First-principles data

PET-OMat-S (machine-learned potential) gives Rh5Pb3 (space group Cmmm, orthorhombic) a cell volume (Z = 2) of 283.3 Å³ and a volume per atom of 17.71 Å³.
r2SCAN meta-GGA predicts that Ta5Mn4Ni (space group P4/mmm, tetragonal) has a cell volume (Z = 1) of 141.5 Å³.